First-principles data

Task: estimate the r²SCAN+U and HSE06 result for AgFe(SeO4)2 (C2/m, monoclinic).
Answer: frequency ω of the strongest infrared-active mode 757 cm-1, IR intensity of the most intense mode 2169 km/mol, sum of IR intensities 7917 km/mol and maximum polar LO phonon wavenumber 959 cm-1

Q: What does DFT (r2SCAN) give for BaCaGeO4 (P2_1/m, monoclinic)?
A: The frequency ω of the strongest infrared-active mode is 706 cm-1, the IR intensity of the most intense mode is 564 km/mol, the sum of IR intensities is 3812 km/mol and the maximum polar LO phonon wavenumber is 832 cm-1.

Q: What does DFT (r2SCAN) give for AuGaS2 (Cc, monoclinic)?
A: The frequency ω of the strongest infrared-active mode is 369 cm-1, the IR intensity of the most intense mode is 199 km/mol, the sum of IR intensities is 933 km/mol and the maximum polar LO phonon wavenumber is 401 cm-1.

Q: What does r²SCAN+U and HSE06 give for MgNiAl4O8 (R3m)?
A: The frequency ω of the strongest infrared-active mode is 484 cm-1, the IR intensity of the most intense mode is 2482 km/mol, the sum of IR intensities is 9785 km/mol and the maximum polar LO phonon wavenumber is 847 cm-1.

Task: estimate the r²SCAN+U+rVV10 and HSE06 result for NH4V(HPO3)2 (Cmc21).
Answer: frequency ω of the strongest infrared-active mode 1033 cm-1, IR intensity of the most intense mode 1528 km/mol, sum of IR intensities 12433 km/mol and maximum polar LO phonon wavenumber 3537 cm-1

Q: What does r²SCAN+rVV10 and r²SCAN give for YInSe2 (R-3m, rhombohedral)?
A: The frequency ω of the strongest infrared-active mode is 150 cm-1, the IR intensity of the most intense mode is 785 km/mol, the sum of IR intensities is 1333 km/mol and the maximum polar LO phonon wavenumber is 230 cm-1.

Task: estimate the DFT (r2SCAN) result for glaserite-type Cs3NaMo2O8.
Answer: frequency ω of the strongest infrared-active mode 822 cm-1, IR intensity of the most intense mode 2608 km/mol, sum of IR intensities 5402 km/mol and maximum polar LO phonon wavenumber 930 cm-1

Q: What does r²SCAN+U and HSE06 give for Rb8Fe2O7 (P21/c)?
A: The frequency ω of the strongest infrared-active mode is 526 cm-1, the IR intensity of the most intense mode is 1421 km/mol, the sum of IR intensities is 6789 km/mol and the maximum polar LO phonon wavenumber is 643 cm-1.

Task: estimate the DFT (r2SCAN) result for CuInHfS3 (Cmcm).
Answer: frequency ω of the strongest infrared-active mode 144 cm-1, IR intensity of the most intense mode 1147 km/mol, sum of IR intensities 3284 km/mol and maximum polar LO phonon wavenumber 323 cm-1

Q: What does r²SCAN+U and HSE06 give for ZnV3O7 (P-1)?
A: The frequency ω of the strongest infrared-active mode is 285 cm-1, the IR intensity of the most intense mode is 2576 km/mol and the sum of IR intensities is 14642 km/mol.

Task: estimate the DFT (r2SCAN) result for SrHBr (P4/nmm, tetragonal).
Answer: frequency ω of the strongest infrared-active mode 747 cm-1, IR intensity of the most intense mode 2055 km/mol, sum of IR intensities 3181 km/mol and maximum polar LO phonon wavenumber 1032 cm-1

Q: What does r²SCAN+U and HSE06 give for NiPtF6 (P-31c, trigonal)?
A: The frequency ω of the strongest infrared-active mode is 547 cm-1, the IR intensity of the most intense mode is 807 km/mol, the sum of IR intensities is 1832 km/mol and the maximum polar LO phonon wavenumber is 644 cm-1.